Task: estimate the r²SCAN+rVV10 result for CaYAgSe₃ (No. 11).
Answer: EFG V_zz (Y) -1.52 ×10²¹ V/m² and electric field gradient asymmetry η at the yttrium nucleus 0.80

Task: estimate the r2SCAN meta-GGA result for SrNi2P4 (I4/mmm).
Answer: EFG V_zz (Sr) -4.45 ×10²¹ V/m², electric field gradient asymmetry η at the strontium nucleus 0.00, magnitude of C_Q(Sr) 32.8 MHz, highest zero-field quadrupole resonance frequency of the Sr nuclei 5.47 MHz, EFG V_zz (Ni) -0.83 ×10²¹ V/m² and electric field gradient asymmetry η at the nickel nucleus 0.00

Q: What does r2SCAN meta-GGA give for InO₂H (No. 58)?
A: The EFG V_zz (In) is -3.35 ×10²¹ V/m², the electric field gradient asymmetry η at the indium nucleus is 0.77, the magnitude of C_Q(In) is 62.6 MHz, the highest zero-field quadrupole resonance frequency of the In nuclei is 9.91 MHz, the EFG V_zz (O) is 1.34 ×10²¹ V/m² and the electric field gradient asymmetry η at the oxygen nucleus is 0.18.

Task: estimate the r2SCAN meta-GGA result for Eu₃Rh₂B₂N₃ (No. 139).
Answer: EFG V_zz (Rh) 10.8 ×10²¹ V/m², electric field gradient asymmetry η at the rhodium nucleus 0.00, EFG V_zz (B) -1.93 ×10²¹ V/m², electric field gradient asymmetry η at the boron nucleus 0.00, magnitude of C_Q(B) 1.89 MHz and highest zero-field quadrupole resonance frequency of the B nuclei 0.947 MHz

Q: What does r²SCAN+rVV10 give for KYCu2Sb2 (P-3m1)?
A: The EFG V_zz (Cu) is 5.92 ×10²¹ V/m², the electric field gradient asymmetry η at the copper nucleus is 0.00, the magnitude of C_Q(Cu) is 31.5 MHz, the highest zero-field quadrupole resonance frequency of the Cu nuclei is 15.7 MHz, the EFG V_zz (Sb) is -8.14 ×10²¹ V/m² and the electric field gradient asymmetry η at the antimony nucleus is 0.00.

Q: What does r²SCAN+rVV10 give for AgIn₂AsSe₂ (No. 119)?
A: The EFG V_zz (Ag) is -3.00 ×10²¹ V/m², the electric field gradient asymmetry η at the silver nucleus is 0.00, the EFG V_zz (In) is -3.99 ×10²¹ V/m², the electric field gradient asymmetry η at the indium nucleus is 0.54, the magnitude of C_Q(In) is 74.5 MHz and the highest zero-field quadrupole resonance frequency of the In nuclei is 12.1 MHz.

Q: What does r2SCAN meta-GGA give for Li₄AlRuO₆ (No. 5)?
A: The EFG V_zz (Al) is 0.053 ×10²¹ V/m², the electric field gradient asymmetry η at the aluminum nucleus is 0.66, the magnitude of C_Q(Al) is 0.186 MHz, the highest zero-field quadrupole resonance frequency of the Al nuclei is 0.052 MHz, the EFG V_zz (Ru) is 1.92 ×10²¹ V/m² and the electric field gradient asymmetry η at the ruthenium nucleus is 0.36.

Task: estimate the r2SCAN meta-GGA result for Li₂PaTiSe₄ (No. 10).
Answer: EFG V_zz (Ti) -4.27 ×10²¹ V/m², electric field gradient asymmetry η at the titanium nucleus 0.04, magnitude of C_Q(Ti) 25.5 MHz and highest zero-field quadrupole resonance frequency of the Ti nuclei 5.47 MHz

Task: estimate the r²SCAN+rVV10 result for CaSbS2F (P4/nmm).
Answer: EFG V_zz (Ca) 1.58 ×10²¹ V/m², electric field gradient asymmetry η at the calcium nucleus 0.00, magnitude of C_Q(Ca) 1.56 MHz, highest zero-field quadrupole resonance frequency of the Ca nuclei 0.334 MHz, EFG V_zz (Sb) -22.0 ×10²¹ V/m² and electric field gradient asymmetry η at the antimony nucleus 0.00

Q: What does r2SCAN meta-GGA give for LaPt2Si2 (P4/nmm)?
A: The EFG V_zz (La) is 3.73 ×10²¹ V/m², the electric field gradient asymmetry η at the lanthanum nucleus is 0.00, the magnitude of C_Q(La) is 18.6 MHz and the highest zero-field quadrupole resonance frequency of the La nuclei is 3.99 MHz.

Q: What does r²SCAN+U give for VP₄O₁₂ (No. 15)?
A: The EFG V_zz (V) is -7.21 ×10²¹ V/m², the electric field gradient asymmetry η at the vanadium nucleus is 0.08, the magnitude of C_Q(V) is 9.06 MHz and the highest zero-field quadrupole resonance frequency of the V nuclei is 1.94 MHz.

Task: estimate the r2SCAN meta-GGA result for CsInSn₂F₈ (No. 2).
Answer: EFG V_zz (Cs) 13.6 ×10²¹ V/m², electric field gradient asymmetry η at the cesium nucleus 0.89, magnitude of C_Q(Cs) 1.13 MHz, highest zero-field quadrupole resonance frequency of the Cs nuclei 0.222 MHz, EFG V_zz (In) 6.14 ×10²¹ V/m² and electric field gradient asymmetry η at the indium nucleus 0.60

Q: What does r²SCAN+rVV10 give for Sr₅Mg₂Sb₅F (No. 63)?
A: The EFG V_zz (Mg) is 0.80 ×10²¹ V/m², the electric field gradient asymmetry η at the magnesium nucleus is 0.65, the magnitude of C_Q(Mg) is 3.84 MHz, the highest zero-field quadrupole resonance frequency of the Mg nuclei is 1.08 MHz, the EFG V_zz (F) is 1.56 ×10²¹ V/m² and the electric field gradient asymmetry η at the fluorine nucleus is 0.07.

Q: What does r2SCAN meta-GGA give for CaPdP (No. 109)?
A: The EFG V_zz (Ca) is -0.28 ×10²¹ V/m², the electric field gradient asymmetry η at the calcium nucleus is 0.42, the magnitude of C_Q(Ca) is 0.278 MHz, the highest zero-field quadrupole resonance frequency of the Ca nuclei is 0.059 MHz, the EFG V_zz (P) is -1.53 ×10²¹ V/m² and the electric field gradient asymmetry η at the phosphorus nucleus is 0.58.

Q: What does r2SCAN meta-GGA give for Hf₂TiInB (No. 123)?
A: The EFG V_zz (Hf) is -58.6 ×10²¹ V/m², the electric field gradient asymmetry η at the hafnium nucleus is 0.02, the magnitude of C_Q(Hf) is 4776 MHz, the highest zero-field quadrupole resonance frequency of the Hf nuclei is 1023 MHz, the EFG V_zz (Ti) is -12.7 ×10²¹ V/m² and the electric field gradient asymmetry η at the titanium nucleus is 0.00.

Task: estimate the r2SCAN meta-GGA result for LuYN₂ (No. 166).
Answer: EFG V_zz (N) -0.022 ×10²¹ V/m², electric field gradient asymmetry η at the nitrogen nucleus 0.00, magnitude of C_Q(N) 0.011 MHz and highest zero-field quadrupole resonance frequency of the N nuclei 0.008 MHz